DFT results

crystal & space group & method & result \\
\hline
TlMgTiBr6 & Cc & r2SCAN+U+rVV10 shifted to the HSE06 gap & n(589 nm) at 3° from the b axis 2.02; real part of the refractive index at 589 nm with the electric field 12° off the a axis 2.02; refractive index (589 nm, 11° from c) 2.05 \\
C11H8N2 & Cc & r2SCAN+rVV10 shifted to the HSE06 gap & refractive index for 589 nm light polarised parallel to the b-axis 1.74; refractive index (589 nm, 4° from c) 2.04; RI at 589 nm (almost normal to the bc plane) 2.30 \\
cesium lithium lanthanum sulfide (CsLiLa2S4) & Cmcm & r2SCAN+rVV10 shifted to the HSE06 gap & real part of the refractive index for E ∥ a at 589 nm 2.34; refractive index for 589 nm light polarised parallel to the b-axis 2.29; refractive index n_c at 589 nm 2.33 \\
CdLi2SiO4 & Pnma & r2SCAN shifted to the HSE06 gap & real part of the refractive index for E ∥ a at 589 nm 1.71; refractive index for 589 nm light polarised parallel to the b-axis 1.73; refractive index n_c at 589 nm 1.73 \\